compound, symmetry, case, theory, result
Ta2Nb, I4/mmm, -, PBEsol+DMFT, largest lasting moment of a d shell in the paramagnet 0.125 μB; largest instantaneous moment of a d shell 1.733 μB; mass enhancement of the quasiparticles 1.039
tetragonal In3Ti, #139, -, PBEsol+DMFT, largest lasting moment of a d shell in the paramagnet 0.255 μB; largest instantaneous moment of a d shell 1.723 μB; mass enhancement of the quasiparticles 1.231
L21 AlCo2Nb, -, "Cd_Co, Cd doping level: 6.25%", PBEsol+DMFT, largest lasting moment of a d shell in the paramagnet 0.641 μB; largest instantaneous moment of a d shell 1.719 μB
HfTiN2, P-3m1, -, PBEsol+DMFT, largest lasting moment of a d shell in the paramagnet 0.089 μB; largest instantaneous moment of a d shell 1.418 μB; mass enhancement of the quasiparticles 1.098
Ti4NiAg, P4/mmm, -, PBEsol+DMFT, largest lasting moment of a d shell in the paramagnet 0.117 μB; largest instantaneous moment of a d shell 1.682 μB; mass enhancement of the quasiparticles 1.220
rhombohedral CrAuTe2, #166, "(11-20) surface plane, 7.9 Å thick layer", PBEsol+DMFT, largest lasting moment of a d shell in the paramagnet 3.919 μB; largest instantaneous moment of a d shell 4.064 μB
hexagonal MoW2Te6, #187, -, PBEsol+DMFT, largest lasting moment of a d shell in the paramagnet 0.000 μB; largest instantaneous moment of a d shell 1.787 μB
hexagonal PtFeSi, #194, at the lattice parameters of FeNiSi, PBEsol+DMFT, largest lasting moment of a d shell in the paramagnet 0.644 μB; largest instantaneous moment of a d shell 1.751 μB; mass enhancement of the quasiparticles 1.709
NiPd4Se, C2/m, on the lattice of Pd4PtSe, PBEsol+DMFT, largest lasting moment of a d shell in the paramagnet 0.755 μB; largest instantaneous moment of a d shell 1.057 μB
monoclinic Ru2Al2Cu, #13, superlattice period 2 + 2, PBEsol+DMFT, largest lasting moment of a d shell in the paramagnet 0.156 μB; largest instantaneous moment of a d shell 1.501 μB; mass enhancement of the quasiparticles 1.203
triclinic Al2Cu2ZnS6, #1, -, PBEsol+DMFT, largest lasting moment of a d shell in the paramagnet 0.053 μB; largest instantaneous moment of a d shell 0.502 μB; mass enhancement of the quasiparticles 1.032
cubic PdSi, #221, -, PBEsol+DMFT, largest lasting moment of a d shell in the paramagnet 0.025 μB; largest instantaneous moment of a d shell 0.748 μB; mass enhancement of the quasiparticles 1.010
tetragonal VSiSe, #129, at the lattice parameters of NbSiSe, PBEsol+DMFT, largest lasting moment of a d shell in the paramagnet 0.289 μB; largest instantaneous moment of a d shell 1.866 μB; mass enhancement of the quasiparticles 1.324
CoPdNi3, Imm2, +1.2% uniaxial strain along [001], PBEsol+DMFT, largest lasting moment of a d shell in the paramagnet 1.539 μB; largest instantaneous moment of a d shell 1.853 μB; mass enhancement of the quasiparticles 3.276
tetragonal SnTi2LaC, #123, -, PBEsol+DMFT, largest lasting moment of a d shell in the paramagnet 0.441 μB; largest instantaneous moment of a d shell 1.643 μB; mass enhancement of the quasiparticles 1.452
tetragonal Co4Pd3Pt, #139, -, PBEsol+DMFT, largest lasting moment of a d shell in the paramagnet 1.712 μB; largest instantaneous moment of a d shell 1.929 μB